Calculated properties

r2SCAN gives gadolinium tantalate (space group P2₁/c) a bulk modulus of 154 GPa.
HSE06 predicts that a Ba₂Pd₆CuP(101̄0) slab (space group R3̄m) (film thickness 7.8 Å) has a theoretical band gap of 0.0 eV.